Calculated properties

- lanthanum indate in P6₃cm, no. 185: strained cells' levels (r2SCAN, without spin-orbit coupling) electrons' deformation potential 2.3 eV
- In2 K1 Se3 Te1 Tl1 in P2₁, no. 4, temperature: 600, bands: hse06, carriers: electrons, doping: 19: strained cells' levels (r2SCAN, without spin-orbit coupling) electrons' deformation potential 1.7 eV